r²SCAN gives Y2RhSb (P21/m) a D(E_F) with spin-orbit interaction of 0.20 per eV per atom.
r²SCAN gives Mg2Ag3Au2 (C2/m) a D(E_F) with spin-orbit interaction of 0.25 per eV per atom.
r²SCAN predicts that Ba6Si2Sb (No. 71) has a D(E_F) with spin-orbit interaction of 0.33 per eV per atom.
r2SCAN+rVV10 predicts that CaAg3Te3 (No. 148) has a D(E_F) with spin-orbit interaction of 0.45 per eV per atom.
r²SCAN predicts that In24Sn5 (No. 217) has a D(E_F) with spin-orbit interaction of 0.48 per eV per atom.
r²SCAN predicts that Ti2Pt2Ag (No. 127) has a D(E_F) with spin-orbit interaction of 0.63 per eV per atom.
r²SCAN predicts that Mg4AlSn (No. 123) has a D(E_F) with spin-orbit interaction of 0.33 per eV per atom.
r²SCAN predicts that CaRuSn (No. 129) has a D(E_F) with spin-orbit interaction of 0.31 per eV per atom.